Calculated properties

Task: estimate the r2SCAN+U result for CoTi4(PO4)6 in R-3.
Answer: rms displacement at 298 K (Co, c) 0.069 Å, rms displacement at 298 K (Co, perpendicular to c) 0.096 Å, rms displacement at 298 K (Ti, c) 0.067 Å, rms displacement at 298 K (Ti, perpendicular to c) 0.068 Å, rms displacement at 298 K (P, c) 0.075 Å and rms displacement at 298 K (P, perpendicular to c) 0.064 Å

Task: estimate the r2SCAN+rVV10 result for ottemannite Sn2S3.
Answer: rms displacement at 298 K (Sn, a) 0.117 Å, rms displacement at 298 K (Sn, b) 0.099 Å, rms displacement at 298 K (Sn, c) 0.139 Å, rms displacement at 298 K (S, a) 0.117 Å, rms displacement at 298 K (S, b) 0.098 Å and rms displacement at 298 K (S, c) 0.110 Å

Task: estimate the r2SCAN meta-GGA result for Ge(PO4)F in Pnma.
Answer: rms displacement at 298 K (O, a) 0.094 Å, rms displacement at 298 K (O, b) 0.087 Å, rms displacement at 298 K (O, c) 0.078 Å, rms displacement at 298 K (F, a) 0.064 Å, rms displacement at 298 K (F, b) 0.109 Å and rms displacement at 298 K (F, c) 0.087 Å

Q: What does r2SCAN meta-GGA give for Sm2O2(CN2) in P-3m1?
A: The rms displacement at 298 K (N, c) is 0.079 Å and the rms displacement at 298 K (N, perpendicular to c) is 0.113 Å.